Task: estimate the GLLB-SC result for GeC (space group R-3m) (+2.4% uniaxial strain along [0001]).
Answer: hole effective mass (harmonic mean over directions) 0.287 m_0

Q: What does PBE give for matlockite-type BaFBr (space group P4/nmm)?
A: The hole effective mass (harmonic mean over directions) is 1.193 m_0.

Q: What does AM05 give for zinc-blende ZnS (space group No. 216) (external pressure of 1.5 GPa)?
A: The hole effective mass (harmonic mean over directions) is 0.376 m_0.
In experiments on ZnS (zincblende, F-43m) at ambient pressure, the hole mass is 0.59 m_e (300 K).

Task: estimate the PBEsol result for rhombohedral InAlO₃ (space group No. 146) (+1.5% isotropic strain within the (0001) plane) (remark: doubtful).
Answer: hole effective mass (harmonic mean over directions) 2.829 m_0